Calculations on Pb<sub>3</sub>Hg<sub>3</sub>Zn<sub>2</sub>Se<sub>8</sub> (Cmm2, orthorhombic) with PBEsol yield a unit cell volume of 971.5 Å³, a number of formula units Z of 2 and a volume per atom of 30.36 Å³.
With PBE, we obtain for TaZrN (P4/nmm, tetragonal) a unit cell volume (6 atoms) of 89.44 Å³.